Computed values

hexagonal MgPtO3 in P6322 | DFT-HSE06 | net moment: 0.00 μB per atom
TiTaNb2 in P4mm | PET-OMat-S (machine-learned potential) | lowest optical phonon at the zone centre (negative if imaginary): 83.18 cm⁻¹
K2LiFeCl6 in I4/mcm | r²SCAN+U+rVV10 | energy of formation: -1.72 eV per atom
TiNbMoAl in F-43m | DFT-PBEsol | calculated band gap: 0.00 eV